Computed values

According to r²SCAN, the (111) facet of cubic double perovskite Sr2FeMoO6 (a half layer of Fe termination above SrO3) has a moment within spheres of topmost atoms (Fe) of 2.98 μB. At the r²SCAN+rVV10 level, the (10-10) surface of TlCrTe2 (P-3m1) (ending in Te over TlCr) shows a moment within spheres of topmost atoms (Cr) of 3.30 μB. According to r²SCAN, the (110) surface of Sr5Co2N4 (P4/ncc) (ending in half a plane of Sr over CoN2) has a moment within spheres of topmost atoms (Co) of 2.03 μB. According to r²SCAN+U, the (110) surface of Ga2AlVO6 (C2/c) (ending in O over V) has a moment within spheres of topmost atoms (V) of 1.37 μB. At the r²SCAN level, a (103)-oriented Ba$_{2}$MnZn$_{2}$As$_{2}$O$_{2}$ surface (I4/mmm) (terminated by a half layer of MnO over Ba) shows a moment within spheres of topmost atoms (Mn) of 4.00 μB. According to r²SCAN, the (10-11) surface of MnCo3Al2 (P-3m1) (ending in half a plane of Mn2Al over 3 Co) has a moment within spheres of topmost atoms (Mn) of 3.82 μB.